First-principles data

| Compound | Symmetry | System | Functional | Result |
|---|---|---|---|---|
| orthorhombic LiCrSnS4 | Imma | - | r2SCAN | root-mean-square displacement of Li along one axis at 298 K 0.123 Å; root-mean-square displacement of Cr along one axis at 298 K 0.080 Å; root-mean-square displacement of Sn along one axis at 298 K 0.088 Å; root-mean-square displacement of S along one axis at 298 K 0.087 Å |
| monoclinic Sr2CaRhO6 | P21/c | at a temperature of 600 K | r2SCAN | median heat-carrier MFP 12 nm; median group velocity v_g of the heat carriers 2.9 km/s; median phonon scattering time for heat-carrying modes 3.3 ps |
| TlSe-type TlInS2 | I4/mcm | - | r2SCAN | bulk modulus B 28 GPa |
| rhombohedral Tl2BaSe2 | R-3m | - | r2SCAN+rVV10 shifted to the HSE06 gap | theoretical excess of the optical onset over the energy gap 0.48 eV; photon energy at which the direct absorption coefficient reaches 10 μm⁻¹ 2.99 eV; direct optical absorption coefficient α at λ = 589 nm 0.00 per μm; η_max of an ideal 0.5 μm thick solar cell (direct transitions only) 12.2 % |